Calculated properties

Na4Br3Cl (Pm-3m)
functional: r2SCAN meta-GGA
volume of the conventional unit cell (8 atoms): 200.5 Å³

Mg₂PBr (No. 187)
functional: DFT (PBEsol)
volume of the conventional unit cell (4 atoms): 96.99 Å³
volume per atom: 24.25 Å³

H₄POCl (No. 8)
functional: r2SCAN+D4
volume of the conventional unit cell: 192.6 Å³
number of atoms in the cell: 14

Mo₂MgCuN₂ (No. 194)
functional: r2SCAN meta-GGA
volume of the conventional unit cell (12 atoms): 135.5 Å³
volume per atom: 11.29 Å³

V₃Ta₂HfC₃ (No. 156)
functional: HSE06 hybrid DFT
volume of the conventional unit cell (Z = 1): 112.8 Å³
volume per atom: 12.54 Å³

Cu₂NiPd₃ (No. 123)
functional: vdW-DF-cx
volume of the conventional unit cell (6 atoms): 78.11 Å³
volume per atom: 13.02 Å³

RuPd2Al2Pb (P4/mmm)
functional: r2SCAN meta-GGA
volume of the conventional unit cell (6 atoms): 95.76 Å³

Zn₃O₅C (No. 194)
functional: r2SCAN+rVV10
volume of the conventional unit cell: 205.4 Å³
number of atoms in the cell: 18